Mg$_3$Cu$_2$ (space group P$\bar{3}$m1, no. 164)
functional: DFT (PBEsol)
unit cell volume: 89.01 Å³
number of formula units Z: 1

rock-salt ScN (space group Fm-3m)
functional: DFT (LDA)
unit cell volume (8 atoms): 87.21 Å³

HfPdCuGa (space group F$\bar{4}$3m, no. 216)
functional: PET-OMAD-S (machine-learned potential)
unit cell volume (16 atoms): 243.6 Å³

Fe$_2$PtO (space group C2, no. 5)
functional: DFT (r2SCAN)
unit cell volume: 217.6 Å³
number of atoms in the cell: 16

K$_2$GeO$_2$S (space group C2/m, no. 12)
functional: DFT (r2SCAN)
unit cell volume: 517.4 Å³
number of formula units Z: 4

Sc$_2$InN (space group P6$_3$/mmc, no. 194)
functional: rev-vdW-DF2
unit cell volume: 136.0 Å³
number of formula units Z: 2

Li2Mg2AuCd5 (space group R-3m)
functional: DFT (r2SCAN)
unit cell volume (hexagonal axes, Z = 3): 572.4 Å³

GeBiSbSe$_4$ (space group I$\bar{4}$m2, no. 119)
functional: DFT (PBEsol)
unit cell volume: 364.7 Å³
number of formula units Z: 2